Computed values

When rock-salt strontium oxide is calculated with DFT-PBEsol, the cell volume (Z = 4) is 135.3 Å³.